First-principles data

formula, symmetry, case, experimental value, theory, remark, result
Cd₂GeP₄, "Pnma, #62", "S at the P position (S_P), 4c site at fractional coordinates (0.1, 0.25, 0.96), growth optimized for forming this defect", -, r2SCAN with HSE06 band edges, further charges may be stable, formation energy at the VBM for charge state +1 0.08 eV; formation energy at the VBM for charge state -1 2.50 eV
hR24-tungsten triboride, "R3̄m, #166", -, -, mBEEF, doubtful: it includes the strain energy of another functional's geometry, formation energy per atom -0.25 eV atom⁻¹
Zn3Sb2, C2/m, -, -, r2SCAN+rVV10, without LO-TO splitting, top zone-centre optical mode 235 cm⁻¹
CaB₂C₄, "Amm2, #38", -, -, r2SCAN+rVV10, -, calculated E_gap 0.14 eV
I41md TaAs(001) on P213 RuGe(100), -, -, -, r2SCAN+rVV10, -, d_min (film–substrate) 2.57 Å
ZrPtSe3Te, P3m1, -, -, rVV10, -, cell volume per atom 25.5 Å³/atom
SrCuScTe2S, Cmcm, -, -, r2SCAN meta-GGA, -, second-order elastic constant C11 106 GPa; second-order elastic constant C12 30.6 GPa; second-order elastic constant C13 26.1 GPa; second-order elastic constant C22 84.3 GPa; second-order elastic constant C23 33.6 GPa; second-order elastic constant C33 109 GPa
PbAs₂Se₄, "R3̄m, #166", -, -, r2SCAN+rVV10, -, m* of holes parallel to the (001) plane 0.54 m0; mh* (∥ c) 0.80 m0
Ba₄Cu₃In intermetallic, "Pmm2, #25", -, -, r2SCAN meta-GGA, -, wavelength of the dip in reflectivity 440 nm; R_min at the reflectivity dip 37 %
Ba2GeSe, Cmcm, -, -, HSE06 hybrid DFT, -, calculated E_gap 0.00 eV
Mg₅Ag₆Ga intermetallic, "Immm, #71", -, -, r2SCAN meta-GGA, -, spectral reflectance R(λ) at 450 nm 77 %; spectral reflectance R(λ) at 550 nm 71 %; spectral reflectance R(λ) at 633 nm 67 %; spectral reflectance R(λ) at 650 nm 66 %
ordered Sr₂.₅Ca₀.₅PbO₄, "I4̄2m, #121", -, -, r2SCAN meta-GGA, -, theoretical density 6.23 g/cm3; E_hull (compound itself excluded from the hull) 36 meV per atom; cohesive energy (E_coh) 4.99 eV atom⁻¹
BaZnSn₂ intermetallic, "Cmcm, #63", "(001) slab, terminated by BaZnSn₂ over BaZnSn₂", -, r2SCAN meta-GGA, -, vacuum work function 3.55 eV
CdIn4P4Se, R3m, "(0001) surface, ending in half a plane of Se over Cd and, on the other side, ending in half a plane of Se over In", -, r2SCAN+rVV10, -, average surface formation energy 1.17 J/m^2; average isotropic surface stress (positive = tensile) 1.1 N/m
CuInTe₂(110) (I4̄2d)/AlSb(110) (F4̄3m) heterojunction, -, -, -, r2SCAN+rVV10 with dielectric-dependent hybrid r2SCAN band edges, -, valence-band edge of CuInTe₂ above that of AlSb 0.16 eV
cubic aluminum arsenide, -, -, density 3.72 g/cm³, r2SCAN meta-GGA, -, theoretical density 3.70 g/cm3; E_hull (compound itself excluded from the hull) -631 meV per atom
MAX-phase Mo₂GaC, -, "Cd at the Ga position (Cd_Ga), sublattice concentration 1/8", -, r2SCAN meta-GGA, -, average DOS within approximately ±0.4 eV of the Fermi level 0.544 states/eV per atom
In3NpCl6, P21/c, -, -, r2SCAN+U, -, NN Np–Cl separation 2.75 Å; NN In–Cl separation 3.00 Å
NaGd(SeO₄)₂, "P1̄, #2", -, -, r2SCAN meta-GGA, -, Gd 5d orbital occupancy per atom 1.1; DOS-weighted average of E − E_VBM over occupied Gd 5d states -3.24 eV; Gd 4f orbital occupancy per atom 7.1; DOS-weighted average of E − E_VBM over occupied Gd 4f states -2.57 eV; Se 4p orbital occupancy per atom 1.4; DOS-weighted average of E − E_VBM over occupied Se 4p states -5.33 eV
Mn4ZnAlC2, P-6m2, -, -, r2SCAN meta-GGA, -, rigidity modulus 102 GPa; elastic modulus (E) 248 GPa; Poisson ratio (ν) 0.22; theoretical density 6.12 g/cm3; bulk modulus (K) 146 GPa; A^U 0.04
calcium aluminum germanide Ca₃Al₂Ge₂, "C2/m, #12", -, -, r2SCAN meta-GGA, -, absolute value of the nuclear quadrupole coupling constant of germanium 54.9 MHz; highest-frequency Ge NQR line 9.15 MHz
potassium barium bromide KBa₂Br₅, "Immm, #71", -, -, r2SCAN+rVV10, -, "calculated smallest direct band-gap energy Eg,dir 4.04 eV"
ordered CuAlTe₀.₅S₁.₅, "C2, #5", -, -, r2SCAN meta-GGA, -, average on-site IFC (Cu) 59 N/m; average on-site IFC (Al) 179 N/m; average on-site IFC (Te) 162 N/m; average on-site IFC (S) 158 N/m
CsMnS2, C2/m, -, -, r2SCAN+SOC, -, magnetocrystalline anisotropy coefficient 0.73 MJ/m³; magnetic anisotropy energy (MAE) 0.53 meV per magnetic atom
Cu3Ga2, C2/m, -, -, r2SCAN meta-GGA, -, real part of the dielectric function at 633 nm -16; Im(ε) at 633 nm 17
alpha-gallium germanium telluride, -, electrons in the conduction band, -, r2SCAN+SOC, "The undoped crystal's own electrons and holes change the coefficient by 10 μV/K or more up to 10¹⁸ per cm³ at 600 K and up to 10¹⁹ at 900 K, and the second set's often at heavier doping and lower temperature too. Those values hang on the gap, and on giving electrons and holes the same relaxation time. r2SCAN usually makes a gap too narrow. HSE06 gives these bands a gap of 0.80 eV", S at carrier concentration 1e+18 cm⁻³ and T = 600 K -509 μV/K; S at carrier concentration 1e+19 cm⁻³ and T = 600 K -373 μV/K; S at carrier concentration 1e+20 cm⁻³ and T = 600 K -185 μV/K; S at carrier concentration 1e+21 cm⁻³ and T = 600 K -44 μV/K
Sr₂Ge₂Se₅, "P2₁/c, #14", "Cl at the Se position (Cl_Se), on the 4e position, fractional coordinates 0.32, 0.51, 0.29", -, r2SCAN+rVV10 with HSE06 band edges, further charges may be stable, (1+/1-) transition level above the valence band 1.80 eV; (1+/1-) transition level below the conduction band 0.35 eV
Ba₄La₂RuSbO₁₂, "C2/m, #12", -, -, r2SCAN meta-GGA, -, total magnetic moment per atom 0.00 Bohr magnetons per atom
rubidium potassium tungsten fluoride Rb₂KWF₆, "Fm3̄m, #225", -, -, r2SCAN+U, -, average Bader charge of Rb 0.92 e; average Bader charge of K 0.88 e; average Bader charge of W 2.18 e; average Bader charge of F -0.82 e
Li₃Co₃Ge₆O₁₆, "P2₁, #4", -, -, r2SCAN+U, -, formation energy per atom -1.84 eV atom⁻¹
cotunnite-type stannous chloride, -, -, -, r2SCAN+rVV10 shifted to the HSE06 gap, -, "optical absorption edge at 1 μm⁻¹ (direct transitions only) 4.17 eV; calculated onset energy in excess of the band gap Eg 0.26 eV; optical absorption edge at 10 μm⁻¹ (direct transitions only) 4.40 eV; linear absorption coefficient (direct transitions, 589 nm) 0.00 per μm; maximum theoretical PV efficiency for a 0.5-micrometer-thick absorber (direct absorption only) 0.0 %"
NiV2O6, P-1, -, -, r2SCAN+DMFT at 600 K, -, "spectral weight on magnetic ions normalised to the total at the poorer edge of the DMFT energy gap, assigned 0 if there is no gap or a broad band sets it 3 %"